Calculated properties

When AlAsIn2P2 in P3m1, no. 156 is calculated with PET-OMat-S (machine-learned potential), the volume of the conventional unit cell is 305.1 Å³ and the number of atoms in the cell is 12.

We ran r²SCAN+rVV10 on BaB2O4 in R3c and found that its volume of the unit cell (hexagonal axes) is 1701 Å³ and its number of formula units Z is 18.

We ran BEEF-vdW on Nb2Se in P4/nmm, no. 129 and found that its unit cell volume (6 atoms) is 118.6 Å³ and its volume per atom is 19.77 Å³.

When 312 MAX phase C2GeTi3 is calculated with SevenNet-l3i5 (machine-learned potential), the unit cell volume is 149.2 Å³ and the number of formula units Z is 2.

When R8 germanium is calculated with PET-OMat-S (machine-learned potential), the unit-cell volume (hexagonal axes, 24 atoms) is 520.1 Å³.

We ran SevenNet-0 (machine-learned potential) on FHMgO in Pmn21, no. 31 and found that its unit cell volume (8 atoms) is 72.62 Å³.

We ran r2SCAN meta-GGA on alpha-potassium hydrogen difluoride in I4/mcm, no. 140 and found that its unit cell volume (Z = 4) is 213.3 Å³ and its volume per atom is 13.33 Å³.

We ran SevenNet-l3i5 (machine-learned potential) on CoNbSi2Zr in I-4m2, no. 119 and found that its volume of the unit cell (Z = 2) is 158.6 Å³.

We ran r2SCAN meta-GGA on MnSb3Sn2Te2 in R-3m, no. 166 and found that its conventional cell volume (hexagonal axes) is 690.5 Å³ and its number of formula units Z is 3.

When CrN2Ti in P3m1, no. 156 is calculated with PET-OMat-S (machine-learned potential), the unit-cell volume is 45.61 Å³ and the number of atoms in the cell is 4.

We ran DFT (PBEsol) on CoInPd14Th4 in C2/m, no. 12 and found that its cell volume V (Z = 2) is 688.0 Å³.

When Be2SSe in P-4m2, no. 115 is calculated with PET-OMat-S (machine-learned potential), the unit-cell volume is 63.56 Å³ and the number of formula units Z is 1.